Calculated properties

Task: estimate the DFT (r2SCAN) result for Ga2VTi3N2 in P3m1, No. 156.
Answer: conventional cell volume 100.8 Å³ and number of atoms in the cell 8

Q: What does vdW-DF-C09 give for GeZr2O6 in C222?
A: The conventional cell volume is 396.8 Å³, the number of formula units Z is 2 and the volume per atom is 22.04 Å³.

Q: What does DFT (LDA) give for MgBa2H6 in P-3m1, No. 164?
A: The conventional cell volume is 118.6 Å³ and the number of atoms in the cell is 9.

Task: estimate the DFT (r2SCAN) result for NbTi3C in C2/m, No. 12.
Answer: conventional cell volume (Z = 4) 298.4 Å³

Task: estimate the MACE-MPA-0 (machine-learned potential) result for perovskite TaKO3.
Answer: conventional cell volume 65.47 Å³ and number of atoms in the cell 5

Q: What does AM05 give for MoRh2Zn in P4/mmm?
A: The conventional cell volume (Z = 1) is 54.77 Å³ and the volume per atom is 13.69 Å³.

Task: estimate the hybrid DFT (HSE06) result for Cd4MgSeTe4 in Cm, No. 8.
Answer: conventional cell volume (20 atoms) 673.1 Å³ and volume per atom 33.66 Å³

Q: What does DFT (r2SCAN) give for Sn5C4Si3 in P3m1, No. 156?
A: The conventional cell volume (12 atoms) is 214.9 Å³.

Q: What does r2SCAN+D3(BJ) give for CdI2-type HfSe2?
A: The conventional cell volume (3 atoms) is 75.69 Å³.

Q: What does DFT (r2SCAN) give for AlEu2Ge2 in P4/mbm, No. 127?
A: The conventional cell volume is 234.5 Å³, the number of atoms in the cell is 10 and the volume per atom is 23.45 Å³.

Q: What does vdW-DF give for LaRh3Si2 in P6/mmm?
A: The conventional cell volume (6 atoms) is 105.9 Å³.

Task: estimate the r2SCAN+rVV10 result for NbAgK2S4 in Fddd, No. 70.
Answer: conventional cell volume 1724 Å³ and number of atoms in the cell 64

Task: estimate the Stillinger-Weber (force field) result for Hg4STe3 in Pmm2, No. 25.
Answer: conventional cell volume 250.0 Å³ and number of atoms in the cell 8

Task: estimate the DFT (r2SCAN) result for In2SrF8 in C2/m, No. 12.
Answer: conventional cell volume (Z = 2) 267.1 Å³

Q: What does DFT (LDA) give for cubic ZrP?
A: The conventional cell volume (Z = 4) is 141.4 Å³ and the volume per atom is 17.68 Å³.

Task: estimate the DFT (PBE) result for BiPb in C2/m, No. 12.
Answer: conventional cell volume 560.0 Å³ and number of formula units Z 8

Q: What does DFT (LDA) give for MnP-type PdSi in Pnma, No. 62?
A: The conventional cell volume is 114.9 Å³, the number of formula units Z is 4 and the volume per atom is 14.37 Å³.

Q: What does DFT (PBE) give for BaMg2P2 in P-3m1?
A: The conventional cell volume is 126.9 Å³, the number of formula units Z is 1 and the volume per atom is 25.37 Å³.

Q: What does r2SCAN+rVV10 give for TiPI in P3m1?
A: The conventional cell volume (Z = 1) is 74.01 Å³.

Q: What does DFT (r2SCAN) give for SnTlCu7 in P4/nmm, No. 129?
A: The conventional cell volume (18 atoms) is 279.9 Å³.

Q: What does DFT (r2SCAN) give for LiKSi2O5 in P21, No. 4?
A: The conventional cell volume is 243.7 Å³ and the number of formula units Z is 2.

Task: estimate the DFT (PBEsol) result for SrBi3 in Pm-3m (remark: doubtful).
Answer: conventional cell volume 124.0 Å³ and number of atoms in the cell 4

Q: What does DFT (PBEsol) give for Zn3SO2 in Cmc21, No. 36?
A: The conventional cell volume (Z = 4) is 334.1 Å³.

Q: What does DFT (r2SCAN) give for Y2Zr3C2N3 in I4/mmm?
A: The conventional cell volume (Z = 2) is 269.2 Å³ and the volume per atom is 13.46 Å³.